Calculated properties

| Crystal | Space group | Functional | Average DOS within approximately ±0.4 eV of the Fermi level [states/eV per atom] |
|---|---|---|---|
| Mo3WC4 | Cm | optB86b-vdW | 0.470 |